Simulation summary

DFT (PBEsol) predicts that AlZn7 (space group P-6m2, no. 187) has a calculated bandgap energy of 0.00 eV.
DFT (r2SCAN) gives Bi3BS6 (space group Cmc21, no. 36) a calculated bandgap energy of 1.58 eV.
hybrid DFT (HSE06) predicts that C6H9IS3 (space group P-1, no. 2) has a calculated bandgap energy of 3.71 eV.
hybrid DFT (HSE06) predicts that Dy2(SO3)2(SO4)·2H2O (space group C2/c, no. 15) (remark: 4f levels left out) has a calculated bandgap energy of 6.81 eV.